DFT results

At the r²SCAN, for the best-conducting or the mean polarisation level, cubic perovskite NbBaO3 shows an energy of the lowest plasmon for the best-conducting or the mean polarisation of 2.12 eV.

At the r²SCAN, for the best-conducting or the mean polarisation level, AlTaB in Cmcm (remark: above a zero of ε1 at 1.58 eV that is too damped to count) shows an energy of the lowest plasmon for the best-conducting or the mean polarisation of 21.02 eV.

At the r²SCAN+rVV10, for the best-conducting or the mean polarisation level, Hf5Ge3 in P63/mcm (remark: above a zero of ε1 at 1.25 eV that is too damped to count) shows an energy of the lowest plasmon for the best-conducting or the mean polarisation of 18.93 eV.

According to r²SCAN, for the best-conducting or the mean polarisation, CrB-type NbB in Cmcm (remark: above a zero of ε1 at 2.38 eV that is too damped to count) has an energy of the lowest plasmon for the best-conducting or the mean polarisation of 21.96 eV.

According to r²SCAN, for the best-conducting or the mean polarisation, Al5ScN5 in P3m1 (remark: above a zero of ε1 at 1.31 eV that is too damped to count) has an energy of the lowest plasmon for the best-conducting or the mean polarisation of 12.09 eV.

According to r²SCAN, for the best-conducting or the mean polarisation, Ga3Ni2Ca3 in Cmcm (remark: above a zero of ε1 at 4.85 eV that is too damped to count) has an energy of the lowest plasmon for the best-conducting or the mean polarisation of 12.56 eV.

At the r²SCAN, for the best-conducting or the mean polarisation level, SnCu2Mg2Ge in P-4m2 shows an energy of the lowest plasmon for the best-conducting or the mean polarisation of 2.13 eV.

At the r²SCAN, for the best-conducting or the mean polarisation level, Mo2W2TlNa2O12 in P-4m2 shows an energy of the lowest plasmon for the best-conducting or the mean polarisation of 1.91 eV.

At the r²SCAN, for the best-conducting or the mean polarisation level, L10 PtCr in P4/mmm (remark: above a zero of ε1 at 0.67 eV that is too damped to count) shows an energy of the lowest plasmon for the best-conducting or the mean polarisation of 11.49 eV.

According to r²SCAN, for the best-conducting or the mean polarisation, K8NbMo7O24 in Pm-3m has an energy of the lowest plasmon for the best-conducting or the mean polarisation of 2.04 eV.

According to r²SCAN+rVV10, for the best-conducting or the mean polarisation, Hf4CN in I41md (remark: above a zero of ε1 at 1.18 eV that is too damped to count) has an energy of the lowest plasmon for the best-conducting or the mean polarisation of 18.10 eV.

At the r²SCAN, for the best-conducting or the mean polarisation level, Ta2NiB2 in Immm (remark: above a zero of ε1 at 1.69 eV that is too damped to count) shows an energy of the lowest plasmon for the best-conducting or the mean polarisation of 22.60 eV.